{"compound": "PbAg2GeSe4", "space_group": "I-4, tetragonal", "method": "PBEsol", "volume of the unit cell (16 atoms) [Å³]": 446.5, "volume per atom [Å³]": 27.91}